DFT results

WSSe in P-3m1 was studied in vdW-DF-cx, where its unit cell volume equals 116.0 Å³ and its number of atoms in the cell equals 6.
Within r²SCAN, Ho5Pt3 in P63/mcm is found to have a cell volume (16 atoms) of 368.8 Å³.
Within PBEsol, Al5As2Sb3 in I-4m2 is found to have a volume of the conventional unit cell of 533.0 Å³ and a number of formula units Z of 2.
SnO2 in P42/nmc was studied in PBE, where its cell volume (Z = 2) equals 71.43 Å³ and its volume per atom equals 11.91 Å³.
Ti6CSe2 in C2/m was studied in r²SCAN, where its cell volume V equals 266.8 Å³ and its number of formula units Z equals 2.
MgCd3S2Se2 in R3m was studied in HSE06, where its cell volume V (hexagonal axes) equals 636.3 Å³ and its number of atoms in the cell equals 24.
Within PBEsol, Li4In2Al2Se3S5 in P1 is found to have a conventional cell volume of 356.7 Å³ and a number of formula units Z of 1.
Within PBE, AlAsO4 in I-4 is found to have a conventional cell volume of 204.0 Å³, a number of atoms in the cell of 12 and a volume per atom of 17.00 Å³.
Within r2SCAN+rVV10, Cu2HgSiS4 in I-42m is found to have a volume of the conventional unit cell (Z = 2) of 303.2 Å³.
Within PBE+D3, cubic PrH2 is found to have a unit cell volume of 167.2 Å³, a number of atoms in the cell of 12 and a volume per atom of 13.93 Å³.
Within PBE, MgZnS2 in P4/mmm is found to have a unit cell volume of 69.10 Å³ and a number of atoms in the cell of 4.
BaSe2 in Cmcm was studied in PBE, where its volume of the conventional unit cell equals 440.6 Å³ and its number of formula units Z equals 4.
LiGaO2 in P4mm was studied in r2SCAN+rVV10, where its cell volume V (Z = 1) equals 51.65 Å³.
Within r²SCAN, Y4CSn2 in I4/mmm is found to have a unit-cell volume (14 atoms) of 365.7 Å³.
KHg4F5 in I4/mmm was studied in r²SCAN, where its cell volume V equals 366.0 Å³, its number of formula units Z equals 2 and its volume per atom equals 18.30 Å³.
Gd4CCl5 in C2/m was studied in r²SCAN, where its unit cell volume (Z = 2) equals 486.0 Å³.
Ag6PAs in P4/mmm was studied in PBE, where its volume of the conventional unit cell (8 atoms) equals 140.7 Å³.
Within r²SCAN, CdZn3S4 in Pmn21 is found to have a volume of the conventional unit cell of 334.4 Å³ and a number of atoms in the cell of 16.
Sr3LaCu2O8 in Amm2 was studied in r²SCAN, where its cell volume equals 364.3 Å³, its number of atoms in the cell equals 28 and its volume per atom equals 13.01 Å³.
Within PBEsol, Sb2Ga2PAs3 in Pmm2 is found to have a cell volume V (8 atoms) of 212.2 Å³.
HgSe in P3221 was studied in PBE+D3(BJ), where its unit cell volume equals 154.2 Å³ and its number of atoms in the cell equals 6.
InAs in P42/mnm was studied in PBEsol, where its volume of the unit cell equals 238.4 Å³ and its number of formula units Z equals 4.
RuZnGa2 in P4/mmm was studied in GAM, where its unit cell volume equals 57.55 Å³ and its number of formula units Z equals 1.
Mo4GaSe8 in F-43m was studied in PBEsol, where its unit cell volume equals 1050 Å³ and its number of atoms in the cell equals 52.